First-principles data

compound, functional, remark, result
Ta2C (01-11)/YGe (010), r2SCAN+rVV10, -, work of separation 3.09 J/m²; shortest distance across 2.18 Å; contact potential 0.102 eV
ZrSe3 (001)/CaGe2O5 (10-1), r2SCAN+rVV10, -, work of separation 0.371 J/m²; shortest distance across 2.86 Å; interface dipole -0.0272 eV
TbHg (110)/AlSb (110), r2SCAN+rVV10, this method failed a lab check: work of separation, work of separation 1.48 J/m²
Ti5Si3 (10-10)/BaO2 (001), r2SCAN+rVV10, this method failed a lab check: work of separation, work of separation 6.78 J/m²
"Ru (10-10)/AlB2-type YSi2 (10-11), lattice match 2", r2SCAN+rVV10, -, work of separation 4.14 J/m²; shortest distance across 2.35 Å; contact potential 0.711 eV
Li (100)/Pb (100), r2SCAN+rVV10, -, work of separation 1.43 J/m²; shortest distance across 3.00 Å; contact potential -0.888 eV
tetragonal BaTiO3 (100)/Y2Si2O7 (110), r2SCAN+rVV10, -, work of separation 1.36 J/m²; shortest distance across 2.02 Å
F-43m ZnSe(110) on P-1 Nb2Se9(010), r2SCAN+rVV10, -, work of separation 0.367 J/m²; shortest distance across 2.44 Å; interface dipole 0.225 eV
film of Fe (110) on rock salt-structured NaCl (110), r2SCAN+rVV10, this method failed a lab check: a work of adhesion's change between two substrates, work of separation 0.71 J/m²; work of adhesion (at most twice the metal's surface energy) 0.71 J/m²; contact angle 138 degrees
film of Al (001) on B-terminated aluminium diboride-structured AlB2 (10−14), r2SCAN+rVV10, -, work of separation 2.24 J/m²; work of adhesion (at most twice the metal's surface energy) 2.24 J/m²; contact angle 29 degrees; spacing 1.49 Å
Fm-3m Li2S(111) on P63mc InN(10-10), r2SCAN+rVV10, -, work of separation 0.87 J/m²; shortest distance across 1.94 Å; interface dipole -1.69 eV
P42/mnm IrO2(110) on Fm-3m ThGe(100), r2SCAN+rVV10, -, work of separation 3.98 J/m²; shortest distance across 2.33 Å; contact potential 2.18 eV
SiC (110) [F-43m]/LaGaO3 (001), r2SCAN+rVV10, -, work of separation 3.55 J/m²; shortest distance across 1.68 Å; interface dipole 1.45 eV
P42/mnm SnO2(100) on P42/mnm Bi2MgO6(100), r2SCAN+rVV10, -, work of separation 2.96 J/m²; shortest distance across 2.03 Å; interface dipole 0.36 eV
I41/amd Zr9S2(110) on Fddd RuAl2(111), r2SCAN+rVV10, this method failed a lab check: work of separation, work of separation 3.54 J/m²
"LaSF (001)/MgGeAs2 (110), lattice match 3", r2SCAN+rVV10, -, work of separation 0.833 J/m²; shortest distance across 2.39 Å; interface dipole -0.547 eV
P4/mmm FePt(101) on P-3m1 CaCd2Sb2(0001), r2SCAN+rVV10, this method failed a lab check: work of separation, work of separation 1.67 J/m²
Pr (0001)/BaCu2O2 (100), r2SCAN+rVV10, this method failed a lab check: work of separation, work of separation 1.47 J/m²
AlInP2 (112) [zincblende (110)]/MgGeN2 (010), r2SCAN+rVV10, -, work of separation 1.49 J/m²; shortest distance across 1.73 Å; interface dipole 0.58 eV
CaMg2As2 (0001)/Bi2Se3 (0001), r2SCAN+rVV10, -, work of separation 0.621 J/m²; shortest distance across 2.73 Å; interface dipole -1.06 eV
HfSiS (001)/InGa3N4 (010) [wurtzite (11-20)], r2SCAN+rVV10, this method failed a lab check: work of separation, work of separation 0.41 J/m²
NiSb2 (010)/Ba5Ta4O15 (0001), r2SCAN+rVV10, this method failed a lab check: work of separation, work of separation 0.42 J/m²
NaYS2 (10-11)/Bi2O2Se (101), r2SCAN+rVV10, -, work of separation 0.553 J/m²; shortest distance across 2.26 Å; interface dipole -0.178 eV
Sn (100)/PoO2 (111), r2SCAN+rVV10, this method failed a lab check: work of separation, work of separation 0.697 J/m²
F-43m AlP(110) on I-42d ZnGeAs2(110), r2SCAN+rVV10, -, work of separation 1.91 J/m²; shortest distance across 2.34 Å; interface dipole -0.06 eV
Fd-3m Si(110) on F-43m SiGe(110), r2SCAN+rVV10, -, work of separation 3.38 J/m²; shortest distance across 2.36 Å; interface dipole 0.04 eV
film of Ag (111) on Ga2O3 (010) (β-gallia type), r2SCAN+rVV10, this method failed a lab check: a work of adhesion's change between two substrates, work of separation 1.19 J/m²; work of adhesion (at most twice the metal's surface energy) 1.19 J/m²; contact angle 92.4 degrees
C2/c Ta2O5(100) on P42/mnm MgF2(110), r2SCAN+rVV10, -, work of separation 0.97 J/m²; shortest distance across 2.01 Å; interface dipole -0.21 eV
BaZrO3 (110)/ZnTe (110), r2SCAN+rVV10, -, work of separation 1.07 J/m²; shortest distance across 1.96 Å; interface dipole -1.66 eV
CaIr2P2 (10-10)/tetragonal HfO2 (101), r2SCAN+rVV10, -, work of separation 1.21 J/m²; shortest distance across 2.12 Å; interface dipole -0.61 eV
ScSb (100)/YSe (100), r2SCAN+rVV10, -, work of separation 1.43 J/m²; shortest distance across 2.85 Å; contact potential 1.69 eV
MoO3 (100)/Se (10-10), r2SCAN+rVV10, -, work of separation 0.176 J/m²; shortest distance across 2.88 Å; interface dipole 1.14 eV